| compound | symmetry | functional | remark | result |
|---|---|---|---|---|
| monoclinic Sn$_2$In$_3$Pd$_3$Cu$_4$ | Cm, #8 | r²SCAN | - | conventional cell volume 450.3 Å³; number of formula units Z 2 |
| Zr2TiAu | P4/mmm | EAM (force field) | - | conventional cell volume (Z = 1) 83.66 Å³; volume per atom 20.91 Å³ |
| cubic WMo$_3$ | Fm$\bar{3}$m, #225 | EAM (force field) | - | conventional cell volume 252.1 Å³; number of formula units Z 4 |
| hexagonal V$_2$ScB$_6$ | P6/mmm, #191 | SevenNet-l3i5 (machine-learned potential) | - | conventional cell volume 76.04 Å³; number of atoms in the cell 9; volume per atom 8.448 Å³ |
| orthorhombic Cd$_3$BaTe$_4$ | Cmmm, #65 | PET-MAD-S 1.6 (machine-learned potential) | - | conventional cell volume 510.6 Å³; number of atoms in the cell 16; volume per atom 31.91 Å³ |
| rhombohedral FeNi$_3$Li$_4$O$_8$ | R$\bar{3}$m, #166 | r2SCAN+U | - | conventional cell volume (hexagonal axes, 48 atoms) 409.4 Å³ |
| rhombohedral Al$_3$FeY$_2$ | R$\bar{3}$m, #166 | r²SCAN | - | conventional cell volume (hexagonal axes, 18 atoms) 350.1 Å³; volume per atom 19.45 Å³ |
| cubic rhenium(VI) oxide | - | PBEsol | - | conventional cell volume (4 atoms) 53.44 Å³ |
| Al2NP | P3m1 | PET-OMAD-S (machine-learned potential) | - | conventional cell volume (Z = 1) 59.85 Å³ |
| Cs2FeAsI | Ima2 | PET-OMat-S (machine-learned potential) | doubtful: it relaxed to a cell whose proportions differ from the given one's by over 8% | conventional cell volume (Z = 4) 854.1 Å³ |
| rhombohedral ordered Cd$_{0.75}$Hg$_{0.25}$Te | R3m, #160 | Stillinger-Weber (force field) | - | conventional cell volume (hexagonal axes, 24 atoms) 813.9 Å³; volume per atom 33.91 Å³ |
| La2AsSe | Pmmn | PET-OMat-S (machine-learned potential) | - | conventional cell volume (8 atoms) 232.7 Å³ |